BeNb3O6 (Cmc2_1, no. 36) by r2SCAN meta-GGA -> elastic shear modulus 90 GPa, tensile modulus 225 GPa